r²SCAN+rVV10 run on amorphous In38Sn36Al18Hf8 oxide (remark: a learned potential made the glass) finished: density = 6.61 g/cm³
DFT (r2SCAN) run on CrWPt10 intermetallic [I4/mmm, no. 139] finished: density = 20.05 g/cm³, mean distance to the nearest neighbour = 2.722 Å, lattice constant a = 3.892 Å, lattice constant c = 23.91 Å, mean distance from Cr to its 12 nearest neighbours = 2.711 Å, mean distance from W to its 12 nearest neighbours = 2.711 Å
r²SCAN+rVV10 run on La3Sb2Te [Immm, no. 71] finished: density = 6.33 g/cm³, energy above competing phases = -4 meV/atom, cohesive energy = 5.14 eV/atom, states at Fermi level = 0.35 per eV per atom
DFT (r2SCAN) run on Ti2W11Al5 intermetallic [P2/m, no. 10] finished: density = 13.18 g/cm³, energy above competing phases = 170 meV/atom, cohesive energy = 6.39 eV/atom, states at Fermi level = 0.71 per eV per atom